Simulation summary

formula & symmetry & functional & result \\
\hline
Heusler Mn2VAl & Fm-3m & rVV10 & cell volume 197.6 Å³; number of formula units Z 4; volume per atom 12.35 Å³ \\
Sc₂ZrAg₆ & #12 & r2SCAN & cell volume (18 atoms) 340.4 Å³ \\
Au₇Si & #225 & r2SCAN & volume of the conventional unit cell 553.5 Å³; number of formula units Z 4; volume per atom 17.30 Å³ \\
K₅Ni₂Sn₅As₆ & #156 & r2SCAN & cell volume V (18 atoms) 491.2 Å³ \\
Cs2KRbO4Cl2 & Cm & MACE-MPA-0 (machine-learned potential) & unit cell volume (20 atoms) 603.0 Å³ \\
rocksalt scandium nitride & - & PBEsol & cell volume (8 atoms) 89.46 Å³ \\
titanium dioxide-II & #60 & Buckingham (force field) & unit cell volume 120.1 Å³; number of atoms in the cell 12; volume per atom 10.01 Å³ \\
ScGa2AlO6 & Cm & LDA & unit-cell volume (20 atoms) 208.9 Å³ \\
ThRh₂Ge₂ & #139 & r2SCAN & cell volume V 181.1 Å³; number of atoms in the cell 10 \\
SiS2F12 & R-3 & r²SCAN+rVV10 & volume of the conventional unit cell (hexagonal axes) 582.3 Å³; number of formula units Z 3 \\
MgBeCd4S6 & Cm & r2SCAN & unit cell volume (24 atoms) 544.7 Å³ \\
La₂AlSi₂ & #71 & LDA & unit cell volume 224.8 Å³; number of atoms in the cell 10 \\
CaMgNH & #5 & r2SCAN & unit cell volume (32 atoms) 420.1 Å³; volume per atom 13.13 Å³ \\
CuAgGa2Se4 & P1 & PBEsol & volume of the unit cell 370.0 Å³; number of atoms in the cell 16 \\
wurtzite indium nitride & - & r2SCAN & unit cell volume 62.56 Å³; number of atoms in the cell 4 \\
SrCa₂Ga₃ & #123 & r2SCAN & cell volume (Z = 1) 155.1 Å³ \\
CrSnSe3 & R-3 & r²SCAN+rVV10 & cell volume (hexagonal axes, Z = 6) 717.9 Å³; volume per atom 23.93 Å³ \\
defect chalcopyrite HgAl₂Se₄ & - & r²SCAN+rVV10 & volume of the unit cell (14 atoms) 357.3 Å³ \\
CdGe₂Br₆ & #164 & optB88-vdW & unit cell volume 268.9 Å³; number of formula units Z 1 \\
ZrS (zirconium monosulfide) & #129 & PET-OMat-S (machine-learned potential) & unit cell volume 72.36 Å³; number of atoms in the cell 4 \\
cotunnite (lead chloride) & #62 & revTPSS & unit cell volume (12 atoms) 317.2 Å³ \\
CF4 & Cmc21 & PET-MAD-S 1.6+D3(BJ) (machine-learned potential) & cell volume V 243.7 Å³; number of formula units Z 4 \\
In₈AlGaP₆As₄ & #1 & PBE+D3(BJ) & unit cell volume 514.3 Å³; number of formula units Z 1 \\
beta-mercurous molybdate & - & r²SCAN+rVV10 & unit cell volume (28 atoms) 485.8 Å³ \\